formula & space group & system & theory & remark & result \\
\hline
rhombohedral ZnPdF6(01-12)/rhombohedral Al2O3(01-12) stack & - & - & r2SCAN+rVV10 & - & ideal work of separation (W_sep) 1.27 J m-2; minimum interfacial distance 1.81 angstrom; interface dipole barrier 2.30 eV \\
SrMg3TiN4 & I4_1/a & vanadium incorporated on the Mg sublattice, site 16f at 0.02 0.41 0.06 & HSE & - & transition level ε(0/-1) measured from the VBM 3.20 eV; transition level ε(0/-1) measured down from the CBM 0.39 eV \\
CoPd7As2 & I4/mmm & - & GGA-PBEsol & - & rigidity modulus 56 GPa; modulus of elasticity 152 GPa \\
SrHfxZr1−xO3 (x = 0.75) & I4/mcm & random-alloy phase & r²SCAN & The cell didn't keep the structure that is given, since the atoms of one kind of site moved 0.34 Å together, so its values are those of a distorted form & enthalpy of mixing -3.7 meV per atom; regular-solution coefficient of the mixing energy -0.098 eV per shared site; crystallographic density D_x 7.06 g/cm3; relative excess volume V^E/V_Vegard 0.0 % \\
VNi4Cu3 & I4/mmm & - & r²SCAN & - & plasma frequency ω_p 3.48 eV; r.m.s. Fermi speed 2.50 ×10⁵ m/s; product of electrical resistivity ρ and carrier mean free path λ 11.7 ×10⁻¹⁶ Ω m²; ω_p,min 3.43 eV; maximum Drude plasma frequency 3.57 eV; ρλ along the most favorable axis 11.4 ×10⁻¹⁶ Ω m² \\
hexagonal dirubidium hexafluoromanganate & - & - & r2SCAN+U & - & elastic stiffness C11 45.3 GPa; elastic stiffness C12 18.4 GPa; elastic stiffness C13 16.7 GPa; elastic stiffness C33 37.6 GPa; elastic stiffness C44 11.9 GPa \\
rock-salt InN & Fm-3m & - & GGA-PBEsol & - & near-Fermi-level density of states (DOS, window half-width ≈ 0.4 eV) 0.146 states/eV per atom; Hill-averaged shear modulus G_H 104.7 GPa; polycrystalline Young's modulus (Hill) 262.8 GPa; second-order elastic constant C11 287.7 GPa; second-order elastic constant C12 124.7 GPa; second-order elastic constant C44 123.8 GPa \\
Ca3Pt3Ga & Cmcm & - & r²SCAN & - & density of states at the Fermi energy 0.39 per eV per atom \\